First-principles data

PBEsol+DMFT gives HfVPtS<sub>6</sub> (P3m1) (on the lattice of HfNbPtS6) a Sommerfeld parameter γ of 39.996 mJ/(mol K²).
PBEsol+DMFT gives Mn<sub>6</sub>Al<sub>2</sub>GaB<sub>6</sub> (C2/m) a Sommerfeld parameter γ of 54.12 mJ/(mol K²).
PBEsol+DMFT predicts that LaY2Co2B2P3 (I4/mmm) has a Sommerfeld parameter γ of 8.77 mJ/(mol K²).
PBEsol+DMFT gives Co<sub>2</sub>NiCu (R3m) a Sommerfeld parameter γ of 48.12 mJ/(mol K²).
PBEsol+DMFT predicts that AgNi5 (Pmmm) (on the lattice of AgCu5) has a Sommerfeld parameter γ of 161.40 mJ/(mol K²).
PBEsol+DMFT gives Zr<sub>2</sub>Ir<sub>2</sub>FeNiAl<sub>2</sub> (P-4m2) a Sommerfeld parameter γ of 15.592 mJ/(mol K²).
PBEsol+DMFT predicts that TiRuCoAl (Pmmm) has a Sommerfeld parameter γ of 2.032 mJ/(mol K²).
PBEsol+DMFT gives Sc<sub>4</sub>PdPt<sub>2</sub>Ga (R-3m) a Sommerfeld parameter γ of 11.656 mJ/(mol K²).
PBEsol+DMFT gives VWS₂Se₂ (Cm, monoclinic) (at the lattice parameters of MoWS₂Se₂) a Sommerfeld parameter γ of 9.078 mJ/(mol K²).
PBEsol+DMFT gives the (0001) surface of PtPd3Cu3 (R-3) (8.7 Å film) a Sommerfeld parameter γ of 16.023 mJ/(mol K²).
PBEsol+DMFT gives Sc<sub>4</sub>HfNbCo<sub>6</sub> (I4/mmm) a Sommerfeld parameter γ of 53.84 mJ/(mol K²).
PBEsol+DMFT predicts that NbP2 (C2/m) (-1% biaxial strain in the (001) plane) has a Sommerfeld parameter γ of 0.357 mJ/(mol K²).
Experimentally, unstrained MnSi (P213) has a Sommerfeld coefficient of 36.4 mJ/(mol K²) (heat capacity). PBEsol+DMFT predicts that B20 MnSi (P213) (+2.25% biaxial strain in the (001) plane, other dimensions held) has a Sommerfeld parameter γ of 15.530 mJ/(mol K²).
PBEsol+DMFT gives Hf2ZrTiO2 (C2/m) a Sommerfeld parameter γ of 4.146 mJ/(mol K²).
PBEsol+DMFT predicts that PdNi<sub>2</sub>Ga (P4/mmm) has a Sommerfeld parameter γ of 25.696 mJ/(mol K²).
PBEsol+DMFT gives PdNi<sub>2</sub>In (P4/mmm) (+2% biaxial strain in the (001) plane, other dimensions held) a Sommerfeld parameter γ of 32.552 mJ/(mol K²).